Within DFT-r2SCAN, NaC3O3 (space group No. 70) is found to have a carbon 2p occupation number per atom of 2.0, a VBM-referenced center of mass of the occupied C 2p partial DOS of -6.40 eV, an oxygen 2p occupation number per atom of 4.6 and a VBM-referenced center of mass of the occupied O 2p partial DOS of -4.16 eV.
Within r2SCAN+rVV10, the (001) surface of Ca3SnSe4 (space group P4/mmm) is found to have a surface energy of 0.44 J/m2.
Within PET-OMat-S (machine-learned potential), Ta3Pd (space group Cmcm) is found to have an arithmetic mean of the Voigt and Reuss shear moduli of 50.25 GPa, a VRH Young's modulus of 138.6 GPa, a VRH Poisson's ratio of 0.379, a longitudinal sound velocity vl (polycrystalline) of 4.088 km s⁻¹, a polycrystalline transverse sound velocity of 1.805 km s⁻¹ and a Debye temperature from elastic constants of 233.7 K.
Within DFT-r2SCAN, YMgAg (space group No. 189) is found to have an unscreened plasma energy of the conduction electrons of 3.85 eV, a minimum Drude plasma frequency over polarization directions of 3.31 eV, a plasmonic figure of merit −ε′/ε″ at 633 nm of 0.61, a total solar absorptance of an opaque surface of 34 %, a daylight transmittance of a 10 nm film of 33 % and an average interband ε₂ between 800 and 2500 nm of 35.